First-principles data

Within r²SCAN, MgTiTeO6 (space group No. 163) is found to have an electron Frohlich coupling of 2.80, an electron polaron binding of 216 meV, an electron polaron mass of 2.1 m_e and a mean longitudinal polar phonon of 76 meV.

Na2ZnSi2O6 (space group No. 43) was studied in r²SCAN, where its electron Frohlich coupling equals 2.46, its electron polaron binding equals 159 meV, its electron polaron mass equals 0.78 m_e and its mean longitudinal polar phonon equals 62 meV.

Hg2O(NO3) (space group No. 14) was studied in r²SCAN+rVV10 and r²SCAN, where its electron Frohlich coupling equals 2.86, its electron polaron binding equals 78 meV, its electron polaron mass equals 1.4 m_e, its hole Frohlich coupling equals 3.62, its hole polaron binding equals 100 meV and its hole polaron mass equals 2.9 m_e.

GeOF2 (space group No. 52) was studied in r²SCAN+rVV10 and r²SCAN, where its electron Frohlich coupling equals 2.84, its electron polaron binding equals 144 meV, its electron polaron mass equals 1.1 m_e and its mean longitudinal polar phonon equals 49 meV.